| compound | symmetry | system | theory | directionally averaged lattice contribution to the thermal conductivity at room temperature (DFT, r2SCAN) [W m⁻¹ K⁻¹] | minimum over directions of the lattice thermal conductivity κ_l at room temperature from r2SCAN Boltzmann transport [W m⁻¹ K⁻¹] | lattice thermal conductivity anisotropy ratio κ_max/κ_min at room temperature (BTE, r2SCAN) | mean ratio of phonon line width to phonon frequency at room temperature (DFT-BTE, r2SCAN) [%] | relative coherence contribution to the lattice thermal conductivity at room temperature (BTE, r2SCAN) [%] |
|---|---|---|---|---|---|---|---|---|
| MgIr₂O₄ | Fd3̄m | temperature: 300 | Boltzmann equation in r²SCAN | 34.7 | 34.74 | 1.00 | 0.63 | 0.82 |
| LaRu₃IrSb₁₂ | R3̄ | temperature: 300 | Boltzmann equation in r²SCAN | 2.04 | 1.89 | 1.23 | 1.30 | 9.00 |